We ran PET-OMAD-S (machine-learned potential) on CaMgGe3 (space group Pmn21, orthorhombic) and found that its energy of formation is -0.23 eV/atom. We ran r²SCAN on Cs6PoO6 (space group R-3, rhombohedral) and found that its energy of formation is -1.32 eV/atom. When HfTi2AuN (space group P4/mmm) is calculated with r²SCAN, the energy of formation is -1.12 eV/atom. When Y4HfN5 (space group I4/m, tetragonal) is calculated with r²SCAN, the energy of formation is -1.97 eV/atom. We ran optPBE-vdW on HfSn2Se6 (space group C2/m) and found that its energy of formation is -0.64 eV/atom. We ran MACE-MPA-0 (machine-learned potential) on HfTiN2H2 (space group P4mm, tetragonal) and found that its energy of formation is -0.90 eV/atom. We ran r²SCAN on MnPt8Zn2 (space group C2/m, monoclinic) and found that its energy of formation is -0.40 eV/atom. We ran HSE on ScInZr2B4 (space group Cmmm, orthorhombic) and found that its energy of formation is 0.16 eV/atom.